## MgSc3 (No. 221)
DFT-PBE results
total magnetization: 0.00 μB per formula unit

## InLiSe4Si (No. 17)
r2SCAN+rVV10 results
total magnetic moment per formula unit: 0.00 μB

## Ga2GeTe (No. 122)
DFT-r2SCAN results
magnetic moment: 0.00 μB/formula unit

## Cl4CoCuTl (No. 82)
r2SCAN+U+rVV10 results
net moment: 3.00 μB/formula unit

## Be10Li22O21 (No. 5)
DFT-r2SCAN results
M_tot per f.u.: 0.00 Bohr magnetons

## CuGaS4Sn (No. 82)
DFT-r2SCAN results
net moment: 0.00 μB/formula unit

## I6Li2Zr (No. 162)
r2SCAN+rVV10 results
net magnetic moment: 0.00 μB per formula unit

## Fe2Sn2Y (No. 139)
v2-sregTM results
remark: another spin order may be lower
magnetic moment: 5.24 μB per formula unit

## Ge2Ni (No. 64)
revTPSS results
magnetic moment per formula unit: 0.00 μB

## BCsSe2 (No. 64)
r2SCAN+rVV10 results
net magnetic moment: 0.00 μB per formula unit

## CsLa2NaO4 (No. 11)
r2SCAN+rVV10 results
M_tot per f.u.: 0.00 Bohr magnetons

## Ba2C6CaN6O6 (No. 148)
DFT-r2SCAN results
net moment per formula unit: 0.00 μB

## B2Ni3Y (No. 191)
r2SCAN+rVV10 results
total magnetic moment per formula unit: 0.00 μB

## AsCrZr (No. 62)
DFT-PBEsol results
net moment per formula unit: 0.00 μB

## 6H-perovskite Ba3Ir2LiO9
DFT-r2SCAN results
remark: the magnetic order is undecided
total magnetization: 0.00 μB per formula unit

## Br2Hg2S2Sn (No. 14)
r2SCAN+rVV10 results
M_tot per f.u.: 0.00 Bohr magnetons